DFT-r2SCAN run on Al5 W2 in #127 finished: interband ε2 (0.5 eV) = 65, interband ε2 (0.75 eV) = 60, interband ε2 (1 eV) = 37, interband ε2 (1.25 eV) = 36, interband ε2 (1.5 eV) = 28, interband ε2 (2 eV) = 20